First-principles data

## antifluorite Na2Po
r²SCAN+rVV10 results
cell volume: 407.9 Å³
number of formula units Z: 4

## barium calcium arsenide (BaCa2As2) [P-3m1, trigonal]
GGA-PBEsol results
unit cell volume (5 atoms): 159.5 Å³

## C3Ge3NbSi5 [P3m1, trigonal]
PET-OMAD-S (machine-learned potential) results
volume of the conventional unit cell: 186.1 Å³
number of formula units Z: 1
volume per atom: 15.51 Å³

## AlB23Si5 [Cm, monoclinic]
r²SCAN+rVV10 results
conventional cell volume: 562.6 Å³
number of atoms in the cell: 58

## strontium iridium oxide (Sr2IrO4) [I4/mmm, tetragonal]
MACE-MPA-0 (machine-learned potential) results
unit-cell volume (14 atoms): 199.6 Å³

## CHf3N3Nb [Pm-3m, cubic]
PET-OMAD-S (machine-learned potential) results
cell volume V (8 atoms): 90.93 Å³

## cubic perovskite CaH3K
HSE06+D3 results
unit cell volume (5 atoms): 84.15 Å³
volume per atom: 16.83 Å³

## hafnium zirconium titanium oxide (HfZr2TiO8) [P21, monoclinic]
r²SCAN+rVV10 results
conventional cell volume: 267.8 Å³
number of atoms in the cell: 24
volume per atom: 11.16 Å³

## ZrS2Br2 [C2/m]
HSE06+D3 results
unit cell volume (20 atoms): 543.7 Å³

## Nb3Fe [C2/m]
GGA-PBEsol results
cell volume: 124.8 Å³
number of formula units Z: 2
volume per atom: 15.59 Å³

## Sb2RuFeO6 [C2/m]
GGA-PBEsol results
cell volume (20 atoms): 243.0 Å³

## sodium thulium antimonide (Na3TmSb2) [Ia-3, cubic]
r²SCAN results
volume of the conventional unit cell (96 atoms): 3028 Å³

## Mg2N3Sb [C2/m, monoclinic]
r²SCAN results
conventional cell volume: 256.8 Å³
number of formula units Z: 4

## manganese aluminum silicide (MnAl2Si) [P63/mmc, hexagonal]
WC results
cell volume V: 109.2 Å³
number of formula units Z: 2

## Y-Al compound YAl [Pm-3m, cubic]
vdW-DF-C09 results
volume of the conventional unit cell: 45.49 Å³
number of atoms in the cell: 2
volume per atom: 22.75 Å³

## cerium ruthenium silicide (CeRu2Si2) [I4/mmm, tetragonal]
GGA-PBE results
unit cell volume: 171.6 Å³
number of formula units Z: 2